Simulation summary

With HSE, we obtain for orthorhombic ordered Sn0.25Si0.25Ge0.5 (Pmn21) an energy of mixing from SnGe3 and SnSi3 in the Pmn21 structure of 6.658 meV/atom.